First-principles data

Formula & Space group & Functional & Energy above hull [meV/atom] & Cohesive energy [eV/atom] & States at Fermi level [per eV per atom] & Unenhanced Sommerfeld coefficient [mJ/(mol K²)] & Density [g/cm³] \\
\hline
tetragonal Zr$_{5}$Rh & P4/mmm & r2SCAN & 31 & 5.91 & 1.01 & 14.34 & 7.26 \\
hexagonal ZrZnGa & P6$_{3}$/mmc & r2SCAN & 0.0 & 3.89 & 0.34 & 2.43 & 7.34 \\